Formula & Space group & Theory & Remark & Result \\
\hline
LaIn3 & Pm-3m & DFT (PBEsol) & - & conventional cell volume (Z = 1) 104.1 Å³ \\
TiNbN2 & P2/m & DFT (r2SCAN) & - & unit-cell volume 121.6 Å³; number of formula units Z 3; volume per atom 10.13 Å³ \\
hexagonal gadolinium chloride & - & DFT (r2SCAN) & - & volume of the unit cell (Z = 2) 196.4 Å³ \\
ordered NbW₀.₅Mo₁.₅S₃Se₃ & #189 & rev-vdW-DF2 & - & conventional cell volume 351.7 Å³; number of atoms in the cell 18; volume per atom 19.54 Å³ \\
In3P2As & Cm & GFN1-xTB (tight binding) & - & unit cell volume 648.5 Å³; number of atoms in the cell 24 \\
Y₃PtCd₂ & #164 & DFT (r2SCAN) & - & volume of the conventional unit cell 144.1 Å³; number of atoms in the cell 6; volume per atom 24.02 Å³ \\
Nb₂Al & #140 & hybrid DFT (HSE06) & - & unit cell volume 206.2 Å³; number of atoms in the cell 12 \\
Al₃GaNPAs₂ & #8 & r2SCAN0 & - & unit-cell volume 290.9 Å³; number of formula units Z 2; volume per atom 18.18 Å³ \\
Pd₂SnO₆ & #12 & r2SCAN+rVV10 & - & conventional cell volume (Z = 2) 211.7 Å³; volume per atom 11.76 Å³ \\
diamond-cubic germanium & #227 & DFT (PBE) & - & cell volume (8 atoms) 193.3 Å³ \\
Co₂Al₃ & #139 & rev-vdW-DF2 & - & unit cell volume 122.7 Å³; number of formula units Z 2 \\
Ir₂NiCuAl₄ & #65 & DFT (PBE) & - & conventional cell volume (16 atoms) 211.7 Å³; volume per atom 13.23 Å³ \\
CoNiV2Sb4 & P-3m1 & DFT (r2SCAN) & - & unit cell volume 145.6 Å³; number of formula units Z 1 \\
titanium nitride & #221 & DFT (LDA) & - & unit cell volume (Z = 3) 66.72 Å³ \\
TiAgZn & #187 & DFT (r2SCAN) & - & unit cell volume (Z = 1) 47.57 Å³ \\
Ba5RhPd & C2/c & DFT (r2SCAN) & - & conventional cell volume 1324 Å³; number of atoms in the cell 28 \\
TiIrO₄ & #14 & PET-OMat-S (machine-learned potential) & - & unit cell volume 130.9 Å³; number of formula units Z 2 \\
ZrN₂O₆F₂ & #164 & rVV10 & - & cell volume V 131.2 Å³; number of formula units Z 1 \\
KSmTe₂ & #166 & r2SCAN+rVV10 & - & volume of the conventional unit cell (hexagonal axes, 12 atoms) 432.2 Å³ \\
Cs₄TlCl₅ & #79 & r2SCAN+SOC & - & cell volume (Z = 2) 820.0 Å³ \\
UOS & P4/nmm & DFT (r2SCAN) & - & unit cell volume 100.0 Å³; number of atoms in the cell 6 \\
aluminum chloride & #12 & PET-MAD-S 1.6+D3(BJ) (machine-learned potential) & - & cell volume V (Z = 4) 353.3 Å³; volume per atom 22.08 Å³ \\
KLaTi2O6 & Pmm2 & DFT (PBEsol) & - & cell volume (10 atoms) 118.7 Å³; volume per atom 11.87 Å³ \\
C₂N₂O₆Se₂ & #15 & MACE-MPA-0+D3(BJ) (machine-learned potential) & doubtful: it relaxed to a cell whose proportions differ from the given one's by over 8% & volume of the unit cell 779.5 Å³; number of atoms in the cell 48 \\